Formula	Space group	Functional	Remark	Result	experiment
pharmacolite (CaHAsO<sub>4</sub>·2H<sub>2</sub>O)	-	r²SCAN and r²SCAN+rVV10	-	electronic permittivity 2.61; ionic permittivity 3.87; refractive index 1.62; birefringence 0.016; reflectance below the gap 0.055; electronic polarisability 10.5 Å³ per formula unit	refractive index = 1.589 (pharmacolite, at 589 nm, single listed value)
Ba4 P2 S1	Fd-3m	DFT-HSE06	-	electronic permittivity 4.72; refractive index 2.17; birefringence 0.000; reflectance below the gap 0.137; electronic polarisability 38.7 Å³ per formula unit	-
barium metavanadate	C2/m	DFT-r2SCAN	-	electronic permittivity 3.55; ionic permittivity 10.4; refractive index 1.88; birefringence 0.187; reflectance below the gap 0.094; electronic polarisability 16.6 Å³ per formula unit	-
Cs1 Mo2 O8 Pr1	Pccm	DFT-HSE06	-	electronic permittivity 3.25; refractive index 1.80; birefringence 0.054; reflectance below the gap 0.082; electronic polarisability 21.1 Å³ per formula unit	-
cobalt sulfate	Pnma	DFT-HSE06	-	electronic permittivity 2.88; refractive index 1.70; birefringence 0.015; reflectance below the gap 0.067; electronic polarisability 6.31 Å³ per formula unit	-
C<sub>2</sub>H<sub>3</sub>InO<sub>5</sub>	I-42d	DFT-HSE06	-	electronic permittivity 2.56; refractive index 1.60; birefringence 0.036; reflectance below the gap 0.053; electronic polarisability 9.51 Å³ per formula unit	-
RbMgPO4·6H2O	Pmn21	r²SCAN and r²SCAN+rVV10	has imaginary modes	electronic permittivity 2.27; refractive index 1.51; birefringence 0.003; reflectance below the gap 0.041; electronic polarisability 16.4 Å³ per formula unit; highest polar longitudinal frequency 3550 cm-1	-
C2 Mg1 Na2 O6	R-3	DFT-HSE06	-	electronic permittivity 2.38; refractive index 1.54; birefringence 0.147; reflectance below the gap 0.045; electronic polarisability 8.55 Å³ per formula unit	refractive index = 1.4502 (eitelite, at 589 nm, along c)
Co2 O11 Se2 V2	P2<sub>1</sub>/m	DFT-HSE06	-	electronic permittivity 3.98; refractive index 2.00; birefringence 0.223; reflectance below the gap 0.110; electronic polarisability 26.4 Å³ per formula unit	-
scandium tellurite	P2<sub>1</sub>/c	DFT-HSE06	-	electronic permittivity 3.78; refractive index 1.95; birefringence 0.071; reflectance below the gap 0.103; electronic polarisability 24.4 Å³ per formula unit	-
Cs2TiCl6	Fm-3m	r²SCAN and r²SCAN+rVV10	-	electronic permittivity 3.17; ionic permittivity 2.65; refractive index 1.78; birefringence 0.000; reflectance below the gap 0.079; electronic polarisability 26.2 Å³ per formula unit	-
Al2 Bi1 In1 S6	C2/c	DFT-HSE06	-	electronic permittivity 6.53; refractive index 2.56; birefringence 0.117; reflectance below the gap 0.191; electronic polarisability 35.7 Å³ per formula unit	-